DFT results

| Compound | Symmetry | Case | Functional | Remark | Result |
|---|---|---|---|---|---|
| PdAu2Bi2Sb2 | C2/m | - | r²SCAN+rVV10 | - | ħω_p 5.29 eV; square root of the mean-square Fermi velocity 8.10 ×10⁵ m/s; resistivity–mean free path product (ρλ) 15.2 ×10⁻¹⁶ Ω m²; minimum plasma frequency 4.81 eV; maximum plasma frequency 5.65 eV; figure of merit ρλ along the optimal transport axis 13.8 ×10⁻¹⁶ Ω m² |
| Na₄Ce₃ThS₈ | R3̄m, #166 | - | r2SCAN | - | formation energy -2.04 eV per atom |
| BiMg₂VO₆ | Pnma, #62 | - | r²SCAN+rVV10, corrected for spin-orbit coupling | - | formation energy -2.48 eV per atom |
| RbSr(CO₃)F | P6̄m2, #187 | positive charge carriers (holes) | r²SCAN+SOC | - | absolute Seebeck coefficient S(T = 900 K) at doping level N = 1e+18 cm⁻³ 754 μV K⁻¹; absolute Seebeck coefficient S(T = 900 K) at doping level N = 1e+19 cm⁻³ 556 μV K⁻¹; absolute Seebeck coefficient S(T = 900 K) at doping level N = 1e+20 cm⁻³ 358 μV K⁻¹; absolute Seebeck coefficient S(T = 900 K) at doping level N = 1e+21 cm⁻³ 160 μV K⁻¹ |
| alpha-Al2O3 | R-3c | C on Al's site next to interstitial H | r2SCAN | C_Al–H_i(+2) may not be converged | metastable (2+/+) double donor level above the valence band 3.54 eV |
| Na₃TlPu₂Se₆ | C2/m, #12 | - | r²SCAN+rVV10 | - | first-neighbor distance r(Pu–Se) 2.83 Å; first-neighbor distance r(Na–Se) 2.85 Å; first-neighbor distance r(Tl–Se) 3.16 Å |
| ZnO₂ | Pa3̄, #205 | - | r2SCAN | - | Fröhlich binding energy for holes 159 meV; binding energy Eb of the Frohlich electron polaron 191 meV |
| Au₂Sb₃ | R3̄m, #166 | - | r2SCAN | - | real part ε1 of the complex permittivity for 633 nm light -35; imaginary relative permittivity (2nk) at 633 nm 28 |
| Cu3AuAl2 | C2/m | - | r2SCAN | - | calculated energy gap including spin-orbit interaction 0.00 eV |
| K₂PuNb₃O₁₂ | R3̄m, #166 | - | r²SCAN shifted to the HSE06 gap | - | calculated absorption threshold measured from the band-gap energy 0.35 eV; direct absorption onset at α = 10 μm⁻¹ 3.16 eV; α at 589 nm (direct transitions only) 0.00 per μm; theoretical maximum power conversion efficiency of a 0.5 μm thick solar cell from direct absorption 5.9 % |
| C₈H₁₀O₈P₂U | P2₁/c, #14 | - | r²SCAN+rVV10 | - | first-neighbor distance r(H–O) 0.99 Å; first-neighbor distance r(H–C) 1.08 Å; closest C–C contact distance 1.39 Å; first-neighbor distance r(P–O) 1.52 Å; first-neighbor distance r(U–O) 1.80 Å |
| Ba₄Tc₃O₁₀ | I4/mmm, #139 | - | r2SCAN | - | me* (∥ ab) 0.28 m_0; electron effective mass along [001] 23 m_0 |
| SOCl₂ | P2₁/m, #11 | - | r²SCAN+D3(BJ) | - | reciprocal of the direction-averaged inverse hole effective mass 2.920 m_0 |
| In₂AsP(110)/WSi₂ interface | - | - | r2SCAN | - | specific interfacial energy 1.96 J/m² |
| BaMn2Bi2 | I4/mmm | at 1.5 GPa | HISS | - | calculated band gap 0.75 eV |
| Pd₅Ge | C2/m, #12 | - | anisotropic Eliashberg theory in r²SCAN | - | anisotropic Eliashberg Tc (r2SCAN, with any spin-orbit correction) 0.0 K |
| HgVTeO₆ | C2/c, #15 | - | r2SCAN | - | n(Hg 5d) per atom summed over filled states 9.8; occupied Hg 5d band centre relative to the VBM -6.00 eV; n(V 3d) per atom summed over filled states 2.9; occupied V 3d band centre relative to the VBM -3.45 eV; n(Te 5s) per atom summed over filled states 0.7; occupied Te 5s band centre relative to the VBM -10.69 eV |
| Sc₄Rh₂AgIn | R3̄m, #166 | - | r2SCAN | metallic, and in good metals electrons carry most of the heat | B/G ratio 3.57; longitudinal sound velocity 4.77 km s⁻¹; transverse acoustic velocity 2.15 km s⁻¹; Debye-averaged speed of sound 2.43 km s⁻¹; T_Debye 272 K; minimum lattice thermal conductivity 0.72 W/(m·K) |
| Li₃CrH₂O₂ | Cmmm, #65 | - | r2SCAN | - | magnitude of CQ(O) 1.78 MHz; O NQR frequency ν_NQR (highest line) 0.522 MHz; electric field gradient (EFG) Vzz at hydrogen nuclei 0.46 ×10²¹ V/m²; ηQ(H) 0.00; magnitude of CQ(H) 0.032 MHz; H NQR frequency ν_NQR (highest line) 0.024 MHz |
| Fm-3m Cu(100) on P63/mmc AgAlO2(10-10) | - | - | r²SCAN+rVV10 | this method failed a lab check: work of separation | work of interfacial separation 1.57 J/m² |
| ScMnC₂ | P6₃/mmc, #194 | double counting: fixed, bands: pbesol, kelvin: 600 | PBEsol+DMFT at 600 K with a fixed double counting | - | share of the density of states projected onto magnetic ions at the poorer gap edge in dynamical mean-field theory (0 if there is no gap or a wide band sets it) 0.00 % |
| RhAs | Pnma | -1.6% uniaxial strain along [001] | r2SCAN | - | longest As–neighbour distance in the first coordination sphere 2.600 Å; average transverse strain 0.539 % |
| FeCrGeSe₄ | P4₁22, #91 | - | r2SCAN | - | electric field gradient (EFG) Vzz at germanium nuclei -1.10 ×10²¹ V/m²; ηQ(Ge) 0.73; magnitude of CQ(Ge) 5.21 MHz; Ge NQR frequency ν_NQR (highest line) 0.831 MHz |
| W₂Al₅ | P4/mbm, #127 | - | r2SCAN | - | N(EF) 0.41 per eV per atom |
| Sc3MgIr4 | R-3m | - | r2SCAN | - | electric field gradient (EFG) Vzz at magnesium nuclei -0.03 ×10²¹ V/m² |
| Ba₄FeTaO₈ | Cmmm, #65 | - | r²SCAN+U shifted to the HSE06 gap | - | a-axis refractive index at 589 nm 2.08; real part of the refractive index for E ∥ b at 589 nm 2.14; index of refraction along c at a wavelength of 589 nm 2.08 |
| Cu₂CdGeTe₂Se₂ (111̄) | C2, #5 | terminated by CdTeSe over Ge, from the bulk band edges | r²SCAN+rVV10 | - | VBM depth below vacuum 5.28 eV |
| Cs₂K₂HgBi₂ | R3̄m, #166 | - | HSE06 | - | calculated band gap 0.91 eV |
| Pt₂Ge₃Se₅ | R3̄m, #166 | at a pressure of 12 GPa | v2-sregTM | - | calculated band gap 0.00 eV |
| Ge₇Si₂₅ | P1, #1 | missing Ge atom, site 1a: 1.0 0.99 0.25 | HSE06 | - | (0/−) acceptor level above the valence band 0.67 eV; (0/−) acceptor level below the conduction band 0.40 eV; (−/2−) double acceptor level above the valence band 0.92 eV; (−/2−) double acceptor level below the conduction band 0.14 eV |
| ZnAl₄P₄S | R3m, #160 | - | r2SCAN | - | formation energy -0.80 eV per atom |
| Ga7PSb6 | P1 | neutral Ga vacancy (site 1 of 7), 28-atom cell, from the pure elements | PBEsol+D3(BJ) | doubtful: it includes the strain energy of another functional's geometry | defect formation enthalpy ΔHf 2.48 eV |